## SnFeMgLaO6 (Pc)
r2SCAN+U and HSE06 results
remark: signs depend on the cell's orientation
piezoelectric strain constant d11: 3.5 pC/N
piezoelectric strain constant d12: -1.4 pC/N
piezoelectric strain constant d13: -3.2 pC/N
piezoelectric strain constant d15: -1.6 pC/N
piezoelectric strain constant d24: -2.3 pC/N
piezoelectric strain constant d26: -3.5 pC/N

## Tm4Ba3O9 (R32)
r²SCAN results
remark: signs depend on the cell's orientation
piezoelectric strain constant d11: 0.4 pC/N